Computed values

Calculations on monoclinic Ta2Mo2C3 (space group C2/m) with DFT-r2SCAN yield a real permittivity ε′ at 633 nm of 3.3 and an Im(ε) at 633 nm of 25.

With r²SCAN+rVV10, we obtain for monoclinic AuSbO2 (space group C2/c) a mass density of 8.10 g/cc, an E_compound − E_competing phases of 343 meV atom⁻¹ and an energy of cohesion of 3.91 eV atom⁻¹.

With r²SCAN+rVV10, we obtain for a neutral Al-on-Ni antisite in Ni2Cu3Al3 (space group P-62m) (24-atom cell, from the pure elements) a formation energy of 1.54 eV.

With DFT-r2SCAN, we obtain for cubic Nb3Sb2Te5 (space group I-43m) a net magnetic moment μ of 0.00 Bohr magnetons per atom.